DFT results

## orthorhombic Al2Ra3Ge2 [No. 71]
DFT (r2SCAN) results
cell volume (14 atoms): 481.3 Å³
volume per atom: 34.38 Å³

## monoclinic Sc3AsS2 [No. 12]
hybrid DFT (HSE06) results
cell volume (12 atoms): 221.4 Å³
volume per atom: 18.45 Å³

## tetragonal Rh4Cr3 [No. 139]
DFT (PBEsol) results
cell volume: 176.7 Å³
number of atoms in the cell: 14

## Mg2Cd5STe6 [R3m]
hybrid DFT (HSE06) results
cell volume (hexagonal axes, Z = 3): 1399 Å³

## TiTa2Nb3N6 [P3m1]
DFT (LDA) results
cell volume: 123.8 Å³
number of formula units Z: 1

## orthorhombic AlGaNAs [No. 17]
PET-OMAD-S (machine-learned potential) results
cell volume (Z = 2): 128.6 Å³

## tetragonal GaAl5AgSr [No. 99]
DFT (r2SCAN) results
cell volume: 161.6 Å³
number of formula units Z: 1

## monoclinic VO [No. 12]
r²SCAN+U results
cell volume: 201.0 Å³
number of formula units Z: 10
volume per atom: 10.05 Å³

## monoclinic SnBr4 [No. 14]
PET-OMAD-S+D3(BJ) (machine-learned potential) results
cell volume (Z = 4): 648.3 Å³

## hexagonal Ag4PtSr [No. 187]
SevenNet-l3i5 (machine-learned potential) results
cell volume: 129.2 Å³
number of atoms in the cell: 6
volume per atom: 21.54 Å³

## orthorhombic Re2WRuNi2O12 [No. 65]
DFT (r2SCAN) results
cell volume: 384.5 Å³
number of formula units Z: 2

## orthorhombic Al2YGdO6 [No. 31]
DFT (r2SCAN) results
cell volume (20 atoms): 205.6 Å³

## orthorhombic YLaTe6 [No. 38]
PBE+D3(BJ) results
cell volume (Z = 2): 478.2 Å³
volume per atom: 29.88 Å³

## chalcopyrite InAgTe2
PET-MAD-S 1.6 (machine-learned potential) results
cell volume: 544.9 Å³
number of atoms in the cell: 16

## trigonal NbHg2F6 [No. 162]
r²SCAN+D3(BJ)-ATM results
cell volume: 148.0 Å³
number of formula units Z: 1
volume per atom: 16.45 Å³

## Hf4Pd2AgAu5 [I4mm]
DFT (PBEsol) results
cell volume: 419.3 Å³
number of formula units Z: 2

## SrIr3Si2 [P6/mmm]
DFT (r2SCAN) results
cell volume: 100.8 Å³
number of atoms in the cell: 6
volume per atom: 16.80 Å³

## trigonal TlCsCl2 [No. 164]
DFT (PBEsol) results
cell volume (Z = 1): 143.6 Å³

## InAl3SbAs3 [P3m1]
DFT (LDA) results
cell volume: 199.9 Å³
number of formula units Z: 1

## BaSrTi2O6 [Fm-3m]
rigid-ion Morse (force field) results
cell volume (40 atoms): 498.5 Å³
volume per atom: 12.46 Å³

## Mn2TiGe [Fm-3m]
r²SCAN+rVV10 results
cell volume (16 atoms): 220.8 Å³
volume per atom: 13.80 Å³

## ZrCuSiAs [P4/nmm]
DFT (r2SCAN) results
cell volume (8 atoms): 129.1 Å³
volume per atom: 16.14 Å³

## RbScTe2 [P63/mmc]
DFT (r2SCAN) results
cell volume: 275.0 Å³
number of formula units Z: 2
volume per atom: 34.38 Å³

## monoclinic Ga3InZn [No. 8]
OFR2 results
cell volume (Z = 2): 189.1 Å³

## orthorhombic AuPt2CsTe4 [No. 65]
DFT (PBE) results
cell volume (Z = 2): 654.9 Å³

## hexagonal BiInAgNi3 [No. 187]
DFT (PBEsol) results
cell volume (Z = 1): 95.31 Å³

## Magnéli phase V4O7
BEEF-vdW results
cell volume: 227.5 Å³
number of atoms in the cell: 22

## rhombohedral ZnCd4Se5 [No. 166]
DFT (r2SCAN) results
cell volume (hexagonal axes): 663.7 Å³
number of formula units Z: 3

## tetragonal Al7PdCu6Se14 [No. 115]
DFT (PBEsol) results
cell volume: 599.8 Å³
number of atoms in the cell: 28

## triclinic Re2SeS3 [No. 2]
vdW-DF-cx results
cell volume: 226.1 Å³
number of formula units Z: 2

## hexagonal Ni3Pt2Y3 [No. 189]
SevenNet-0 (machine-learned potential) results
cell volume (8 atoms): 151.2 Å³
volume per atom: 18.89 Å³

## Cu5ZnAl3 [P-62m]
DFT (r2SCAN) results
cell volume: 114.8 Å³
number of atoms in the cell: 9